{"compound": "glassy aluminum-oxygen (40 at.% Al and 60 at.% O)", "system": "nickel in an interstitial position", "method": "HSE06 hybrid DFT", "remark": "this method failed its lab check; a learned potential made the glass; often metastable", "standard deviation over sites of the transition level above valence band (+3/+2) [eV]": 0.29}